Calculated properties

Sc2Ni2Al (Immm)
functional: DFT (r2SCAN)
permittivity at 633 nm (ε1): -0.66
permittivity at 633 nm (ε2): 17

Ba5Ga2Sb (I4/mcm)
functional: DFT (r2SCAN)
electrons outside the atoms per formula unit: 0.10

NiAu3 (P4/mmm)
functional: DFT (r2SCAN)
nearest neighbours (Ni–Au): 2.63 Å
nearest neighbours (Au–Au): 2.91 Å

Eu2LuS3 (P-3m1)
functional: DFT (r2SCAN)
volume: 22.9 Å³/atom

Ti2TaGe2 (P4/mbm)
functional: Eliashberg theory (on r2SCAN's linear response, with PBEsol's spin-orbit correction)
Sommerfeld coefficient γ in r2SCAN, with any correction for spin-orbit coupling: 6.18 mJ/(mol K²)
superconducting temperature by anisotropic Eliashberg theory in r2SCAN, with any correction for spin-orbit coupling: 0.0 K
electron-phonon coupling λ in r2SCAN, with any correction for spin-orbit coupling: 0.24
superconducting temperature by isotropic Eliashberg theory in r2SCAN, with any correction for spin-orbit coupling: 0.0 K
product of λ and the phonons' mean square energy: 151 meV²
logarithmic mean energy of the phonons that couple in r2SCAN, with any correction for spin-orbit coupling: 20.8 meV

(0 1 0) Ba2Zr6O13 surface (C2/m), top layer Ba2Zr6O13, then Ba2Zr6O13
functional: DFT (r2SCAN)
surface energy: 1.04 J/m2

NbMn2Ga5 (I4/mmm)
functional: DFT (r2SCAN)
log moment slope with log volume: 1.16
hydrostatic bulk modulus: 111 GPa

Hf2CAs (R3m)
functional: DFT (r2SCAN)
mean Bader charge (Hf): 1.82 e
mean Bader charge (C): -2.21 e
mean Bader charge (As): -1.44 e

BaMg5Ni2 (Immm)
functional: DFT (r2SCAN)
density of states within about 0.2 eV of the Fermi level: 0.603 states/eV per atom

Ga2TiO5 (P2_1)
functional: DFT (r2SCAN)
energy above hull: 40 meV/atom
cohesive energy: 5.58 eV/atom
density: 5.02 g/cm³

HfPt (Pmma)
functional: hybrid DFT (HSE06)
remark: without LO-TO splitting
top optical phonon: 147 cm-1

BaCu2BiSb (P4/nmm)
functional: r2SCAN+rVV10
shear modulus: 28.6 GPa
Young's modulus: 74.5 GPa
Poisson ratio: 0.30
density: 8.17 g/cm³
hydrostatic bulk modulus: 62.9 GPa
universal anisotropy index: 0.25

K3VO(CO3)(O2)2 (Cm), electrons
functional: r2SCAN with spin–orbit coupling
remark: The electrons are so heavy that they may hop rather than move in bands, which the calculation assumes
Seebeck coefficient at 900 K (doping 1e+18 per cm³): -791 μV/K
Seebeck coefficient at 900 K (doping 1e+19 per cm³): -593 μV/K
Seebeck coefficient at 900 K (doping 1e+20 per cm³): -394 μV/K
Seebeck coefficient at 900 K (doping 1e+21 per cm³): -189 μV/K

Cu3MgFe2O8 (C2/m)
functional: r2SCAN+U
shear modulus: 24 GPa
Young's modulus: 64 GPa

CaBiTaO5 (Pbca)
functional: r2SCAN shifted to the HSE06 gap
onset of direct absorption at 1 per μm: 4.54 eV
computed onset above band gap: 0.21 eV
onset of direct absorption at 10 per μm: 4.98 eV
direct absorption at 589 nm: 0.00 per μm
efficiency of an ideal solar cell 0.5 μm thick by direct absorption: 0.0 %

NiMnPdS4 (Imma)
functional: DFT (r2SCAN)
site moments (Ni): -0.45 μB
site moments (Mn): 2.99 μB
site moments (Pd): -0.07 μB